Cs2GeH6 [Fm-3m] by r2SCAN => volume 17.7 Å³ per atom
In2NSb [P-4m2] by PBEsol => volume 23.7 Å³ per atom
ScInAl2O6 [Cm] by PBEsol => formation energy -2.71 eV per atom
Na2MgSnTe4 [I-4] by r2SCAN+rVV10 => magnetic moment 0.00 μB per atom
LiBePO4 [R3] by HSE06 => magnetic moment 0.00 μB per atom
cubic perovskite RbTaO3 by r2SCAN => magnetic moment 0.00 μB per atom
NiSiO3 [R-3] by r2SCAN+U => magnetic moment 0.00 μB per atom
cristobalite-type BAsO4, at 2.5 GPa by HSE06+D3(BJ) => theoretical smallest direct gap 6.779 eV
rock-salt BaTe [Fm-3m], -0.75% uniaxial strain along [001] by GW (G₀W₀@PBE) => theoretical band gap 2.44 eV
AgAl [I41/amd] by PBEsol => density 6.893 g/cm³, mean distance to the nearest neighbour 2.815 Å, lattice constant a 3.981 Å, lattice constant c 8.201 Å, mean distance from the Ag site to its 12 nearest neighbours 2.843 Å
MgTiN2 [R-3m] by PBE => formation energy -1.31 eV per atom
MgO [Fm-3m], +0.75% uniaxial strain along [110] by GW (G₀W₀@PBE) => theoretical band gap 6.80 eV; vs experimental value: unstrained MgO (Fm-3m): band gap 7.7 eV (direct, optical)
LiTlWO4 [F-43m] by r2SCAN => density 5.22 g/cm³, energy above competing phases 59 meV/atom, cohesive energy 5.32 eV/atom
Tl2CdAs2Te5 [R3m] by r2SCAN => theoretical band gap 0.40 eV
SmSbTe [P4/nmm] by r2SCAN => volume 29.4 Å³ per atom
Bi2Ge7Te10 [R3m] by r2SCAN+rVV10 => formation energy -0.09 eV per atom
MgRh2Al [P4/mmm] by r2SCAN => formation energy -0.89 eV per atom
Ta5Zn18 [P4/mmm], no spin by r2SCAN => formation energy -0.04 eV per atom
w-BN by LDA => lowest optical phonon at the zone centre (negative if imaginary) 476.4 cm⁻¹, mean electronic relative permittivity 4.578; vs experimental value: BN (cubic, F-43m): electronic permittivity 4.5 (300 K)
K6HCl3 [R3m] by r2SCAN, for the best-conducting or the mean polarisation => photon energy at which transitions between bands give an ε2 of 1 for the best-conducting or the mean polarisation 4.93 eV, energy of the lowest plasmon for the best-conducting or the mean polarisation 1.75 eV
Eu2(CN2)Cl2 [C2/m] by PBE => density 4.70 g/cm³, energy above competing phases -31 meV/atom, cohesive energy 5.12 eV/atom
rhombohedral Al4C3, +0.5% biaxial strain in the (0001) plane by PBEsol => shear modulus (Hill average) 112.7 GPa, Young's modulus (Hill average) 273.8 GPa, elastic constant C11 318.6 GPa, elastic constant C12 112.9 GPa, elastic constant C13 52.71 GPa
CaPt2As [P63/mmc] by r2SCAN+rVV10 => magnetic moment 0.00 μB per atom
half-Heusler HfNiSn [F-43m] by PBE => lowest optical phonon at the zone centre (negative if imaginary) 168.2 cm⁻¹
Bi2TeO6 [Cmce] by r2SCAN+D4 => density 8.91 g/cm³, energy above competing phases 9 meV/atom
RaMn2Bi2 [I4/mmm] by r2SCAN+rVV10 => formation energy -0.51 eV per atom
NiCoO2 [R-3m] by harmonic phonons (r2SCAN+U, with PBEsol+U's Born charges) => lowest optical phonon at Γ (negative if imaginary) by r2SCAN+U 198 cm⁻¹, highest phonon at Γ without the LO shift by r2SCAN+U 541 cm⁻¹, lowest phonon among the waves that double the cell (negative if imaginary) by r2SCAN+U 123 cm⁻¹, most imaginary phonon (negative, or 0 if there is none) by r2SCAN+U 0 cm⁻¹, top of the phonon spectrum by r2SCAN+U 559 cm⁻¹, mean phonon frequency by r2SCAN+U 311 cm⁻¹
K4HfTe3Cl2 [Cmcm] by r2SCAN+rVV10 (remark: without LO-TO splitting) => highest zone-center phonon 173 cm⁻¹
NiB [Cmcm] by r2SCAN+rVV10 => formation energy -0.26 eV per atom; vs experimental value: formation enthalpy -46.4 kJ/mol (orthorhombic, 298 K)
Ti3CrFe4 [Im-3m] by PBEsol => magnetic moment 0.24 μB per atom
UTeO6 [R-3] by r2SCAN => theoretical band gap 2.02 eV
La2Cu2In [P4/mbm] by linear response in PBEsol => electron-phonon coupling λ 0.61